DFT-r2SCAN predicts that LaNiCu (space group C2/m) has a reflectance at 450 nm of 52 %, a reflectance at 550 nm of 55 %, a reflectance at 633 nm of 56 % and a reflectance at 650 nm of 57 %. DFT-r2SCAN gives Sc3Pd2Ga3 (space group P-62m) a reflectance at 450 nm of 49 %, a reflectance at 550 nm of 56 %, a reflectance at 633 nm of 58 % and a reflectance at 650 nm of 59 %. DFT-r2SCAN predicts that YMg2Ga9 (space group P4/mmm) has a reflectance at 450 nm of 81 %, a reflectance at 550 nm of 83 %, a reflectance at 633 nm of 83 % and a reflectance at 650 nm of 83 %. DFT-r2SCAN gives SrCa3Ag8 (space group R3m) a reflectance at 450 nm of 62 %, a reflectance at 550 nm of 80 %, a reflectance at 633 nm of 84 % and a reflectance at 650 nm of 84 %. DFT-r2SCAN predicts that HfNiPd2 (space group P4/mmm) has a reflectance at 450 nm of 61 %, a reflectance at 550 nm of 63 %, a reflectance at 633 nm of 63 % and a reflectance at 650 nm of 62 %. DFT-r2SCAN gives La2PdZn4Al3 (space group P-4m2) a reflectance at 450 nm of 53 %, a reflectance at 550 nm of 58 %, a reflectance at 633 nm of 60 % and a reflectance at 650 nm of 60 %. DFT-r2SCAN gives RhPdPt2 (space group R-3m) a reflectance at 450 nm of 70 %, a reflectance at 550 nm of 75 %, a reflectance at 633 nm of 77 % and a reflectance at 650 nm of 77 %. DFT-r2SCAN predicts that Pd5Al (space group P-62m) has a reflectance at 450 nm of 58 %, a reflectance at 550 nm of 61 %, a reflectance at 633 nm of 63 % and a reflectance at 650 nm of 64 %. DFT-r2SCAN gives Cu8AuAl2 (space group C2/m) a reflectance at 450 nm of 53 %, a reflectance at 550 nm of 62 %, a reflectance at 633 nm of 81 % and a reflectance at 650 nm of 83 %. DFT-r2SCAN gives Ti5VMn4 (space group P4/mmm) a reflectance at 450 nm of 44 %, a reflectance at 550 nm of 45 %, a reflectance at 633 nm of 47 % and a reflectance at 650 nm of 47 %. DFT-r2SCAN gives Co3RhAl4 (space group P4/mmm) a reflectance at 450 nm of 42 %, a reflectance at 550 nm of 47 %, a reflectance at 633 nm of 49 % and a reflectance at 650 nm of 49 %. DFT-r2SCAN gives Ba2Pd4ZnIn3 (space group P-4m2) a reflectance at 450 nm of 44 %, a reflectance at 550 nm of 62 %, a reflectance at 633 nm of 69 % and a reflectance at 650 nm of 68 %.